Calculations on chalcopyrite cadmium silicon diarsenide (CdSiAs2) (I-42d) with r²SCAN+rVV10, quasi-harmonic to first order, at constant pressure, with the electrons' part, if any yield a C_p(300 K) from r2SCAN of 91.2 J/(mol K).
Calculations on Cu7Al (Fm-3m) with r²SCAN yield a C_V at 50 K of 45.6 J/(mol K), a C_V at 100 K of 120.0 J/(mol K), a C_V at 200 K of 172.0 J/(mol K), a C_V at 298 K of 186.4 J/(mol K), a C_V at 600 K of 196.0 J/(mol K) and a C_V at 1000 K of 198.4 J/(mol K).
Calculations on Nb3Ru5 (Cmmm) with r²SCAN yield an E_above_hull of 32 meV atom⁻¹, an atomisation energy per atom of 6.61 eV per atom, a DOS at E_F of 0.60 per eV per atom, an unenhanced Sommerfeld coefficient γ of 11.20 mJ/(mol K²) and a ρ of 10.7 g/cm3.
Calculations on SrMgRh (P-62m) with r²SCAN yield an E_above_hull of 60 meV atom⁻¹, an atomisation energy per atom of 3.26 eV per atom, a DOS at E_F of 0.52 per eV per atom, an unenhanced Sommerfeld coefficient γ of 3.69 mJ/(mol K²) and a ρ of 5.14 g/cm3.
Calculations on B2 iron monoaluminide (FeAl) with PBEsol+DMFT yield a γ of 11.274 mJ/(mol K²).
Calculations on SrB2C2 (I4/mcm) with r²SCAN yield a vibrational entropy at 50 K of 3.5 J/(mol K), a vibrational entropy at 100 K of 15.0 J/(mol K), a vibrational entropy at 200 K of 41.0 J/(mol K), a vibrational entropy at 298 K of 64.5 J/(mol K), a vibrational entropy at 600 K of 125.5 J/(mol K) and a vibrational entropy at 1000 K of 181.0 J/(mol K).
Calculations on BaAuO2 (C2/m) with GGA-PBEsol yield a frequency of the lowest Γ-point optical mode (negative values denote imaginary frequencies) of 43.47 1/cm, an ε_∞ (isotropic average) of 6.062, an orientation-averaged linear thermal expansion coefficient α_L(300 K) of 8.788 ppm/°C, an average Grüneisen parameter at 300 K of 1.064, a heat capacity at 300 K under constant pressure of 86.72 J/(mol K) and a third-law entropy at 298.15 K of 125.76 J/(mol K).
With r²SCAN, we obtain for ZrCuZn3 (P21/m) an E_above_hull of 68 meV atom⁻¹, an atomisation energy per atom of 3.01 eV per atom, a DOS at E_F of 0.40 per eV per atom, an unenhanced Sommerfeld coefficient γ of 4.75 mJ/(mol K²) and a ρ of 7.69 g/cm3.